| Compound | Space group | System | Theory | Remark | Result | expt. |
|---|---|---|---|---|---|---|
| Y5In3 | P63/mcm | - | r2SCAN | - | volume 29 Å³/atom | - |
| SnH2B2O5 | Cm | wavelength: 1064 | crystal optics for second-harmonic generation (r2SCAN+rVV10's bands, shifted to HSE06's gap) | - | birefringence at 1064 nm 0.045; shortest phase-matched harmonic 433 nm | - |
| Li2O | Fm-3m | -1% biaxial strain in the (001) plane | LDA | doubtful | hole mass (harmonic mean over directions) 1.320 m_e | - |
| ordered Sc0.5In0.5N | R3m | - | PBEsol | - | lowest optical phonon at the zone centre (negative if imaginary) 106.1 cm⁻¹; mean electronic relative permittivity 7.105; long-wavelength refractive index (mean over directions) 2.666 | - |
| Cs2Pd2CrS4 | Cmcm | - | PBE | - | calculated least direct gap 0.83 eV | - |
| Na2TiS3 | Imm2 | - | at 0 K, r2SCAN+rVV10 | - | largest clamped Pockels coefficient r 14.79 pm/V; clamped n³r in the best direction 234.0 pm/V; largest clamped n³r over the permittivity along the field 13.38 pm/V | - |
| ZrNi2Be3 | P6/mmm | - | r2SCAN | the magnetic order is undecided | net moment 0.1 μB/atom | - |
| KInTe2 | I4/mcm | - | DD-RSH-CAM with spin-orbit coupling | - | calculated excess of the least direct gap over the band gap by DD-RSH-CAM 0.37 eV | - |
| Ba2SrMoO6 | C2/m | - | r2SCAN | - | energy of formation -2.9 eV/atom | - |
| LiYMgSb2 | P3m1 | - | r2SCAN | - | net moment 0.0 μB/atom | - |
| Pr4O4Se3 | Amm2 | - | r2SCAN | - | energy of formation -3.0 eV/atom | - |
| rock-salt KCl | - | at a pressure of 2 GPa | r2SCAN+D3(BJ) | - | mean electron mass 0.43 m_e | KCl (Fm-3m) at ambient pressure: electron mass = 0.922 m_e (polaron mass, cyclotron resonance) |
| Pb3Bi2Te6 | R-3m | - | rev-vdW-DF2 | - | energy of formation -0.3 eV/atom | - |
| Pd4BiAs3 | Imm2 | - | r2SCAN | - | volume 18 Å³/atom | - |
| Sr2Bi2O5 | Pnma | - | r2SCAN | - | density 6.55 g/cm³; energy above competing phases -26 meV/atom; cohesive energy 4.61 eV/atom | Sr2Bi2O5 (phase not stated): density = 6.628 g/cm³ (from XRD lattice parameters) |
| PbPo | Fm-3m | - | r2SCAN+rVV10 | without LO-TO splitting | top optical phonon 19 cm-1 | - |
| (SBr2)(POBr3) | P1 | - | r2SCAN+D4 | - | density 3.22 g/cm³; energy above competing phases 52 meV/atom | - |
| RbMnTe2 | I-4m2 | - | r2SCAN | - | density 4.62 g/cm³; energy above competing phases 140 meV/atom; cohesive energy 2.88 eV/atom; states at Fermi level 0.38 per eV per atom | - |
| SrCu2O3 | Cmmm | - | r2SCAN+rVV10 | - | net moment 0.0 μB/atom | - |
| Lu3Mg2CrS8 | R-3m | - | r2SCAN | - | energy of formation -1.9 eV/atom | - |
| TiW2CN2 | P-6m2 | - | PBEsol | - | lattice constant a 2.866 Å; lattice constant c 8.368 Å; density 12.71 g/cm³; mean distance to the nearest neighbour 2.153 Å | - |
| RbAg5Se3 | P4/nbm | - | r2SCAN+rVV10 | - | density 7.15 g/cm³; energy above competing phases 0 meV/atom; cohesive energy 3.14 eV/atom; states at Fermi level 0.06 per eV per atom | - |
| URe2C2 | P-3m1 | - | r2SCAN | - | largest atomic moment 1.44 μB; magnetisation 0.00 T; size of the spin polarisation at Fermi level 0.0 %; lead of parallel spins over the best other order -7.2 meV per magnetic atom | - |
| Ta3Ni20B6 | Fm-3m | - | r2SCAN | - | net moment 0.0 μB/atom | - |
| Pt/Os/Ru(0001) at −2% strain, 170 °C | - | - | VASP (RPBE) | - | d-band centre -2.67 eV; lowest exchange energy with the second layer 0.44 eV; CO adsorption energy -1.22 eV; M-CO stretch of atop CO 522 cm⁻¹; C-O stretch of atop CO 2081 cm⁻¹ | - |
| AlB2-type YSi2 | - | - | PET-OMat-S (machine-learned potential) | - | shear modulus (Hill average) 11.84 GPa; Young's modulus (Hill average) 33.80 GPa; elastic constant C11 93.10 GPa; elastic constant C12 92.06 GPa; elastic constant C13 56.58 GPa; elastic constant C33 107.3 GPa | - |
| Li2NiGe | I4/mmm | - | r2SCAN | - | volume 13 Å³/atom | - |
| SrSiN2 | Fd-3m | - | r2SCAN+rVV10 | - | net moment 0.0 μB/atom | - |
| WMoS2Se2 | Pm | neutral Mo_W (next to 4 S and 2 Se), calculated in a cell of 24 atoms | PBE+D3(BJ) | - | mean outward shift of the defect site's first shell of neighbours -0.002 Å; largest shift of a host atom 0.006 Å | - |
| TaSBr | P-3m1 | - | HSE06+D3 | - | calculated band gap 0.4 eV | - |
| Ba2MgMoN4 | P2_1 | - | r2SCAN | - | energy of formation -1.0 eV/atom | - |
| TlSbTe2 | P-1 | - | r2SCAN+rVV10 | - | net moment 0.0 μB/atom | - |